First-principles data

According to GGA-PBE, NiPd2PtSi4 (space group Pm) has a unit cell volume (8 atoms) of 115.6 Å³ and a volume per atom of 14.45 Å³.
At the GGA-PBE level, ZrHf3O8 (space group P-42m) shows a unit cell volume of 136.2 Å³ and a number of atoms in the cell of 12.